Computed values

* BaMg2Si2 (space group I4/mmm): DFT-r2SCAN (remark: without LO-TO splitting) ω_max(Γ) 353 cm⁻¹